DFT results

## Ga₂GeSe (space group #122)
derived from HSE06 and from an estimate of the branch point (r²SCAN+rVV10) results
shifted BPE referenced to the bottom of the conduction band: -0.873 eV